formula & symmetry & theory & electron density-of-states effective mass [m₀] & conduction band effective density of states N$_{c}$ at 300 K [cm⁻³] & energy difference between the first and second conduction bands [eV] & effective mass (holes) [m₀] & valence-band density-of-states effective mass [m₀] & effective valence band density of states (300 K) [cm⁻³] \\
\hline
(NH$_{4}$)$_{2}$S$_{2}$O$_{8}$ & P2$_{1}$/c & r2SCAN+rVV10 & 24 & 3e+21 & 0.00 & 36 & 24 & 2.9e+21 \\
GaSiAsTe & P3m1 & r2SCAN+rVV10 & 0.67 & 1.4e+19 & 0.32 & 0.27 & 0.42 & 6.8e+18 \\
HfVO$_{4}$F & C2/m & r2SCAN & 1.9 & 6.7e+19 & 0.19 & 8.6 & 15 & 1.4e+21 \\
PrGaO3 & Pnma & r2SCAN & 0.47 & 8.1e+18 & 0.59 & 2.7 & 5.6 & 3.4e+20 \\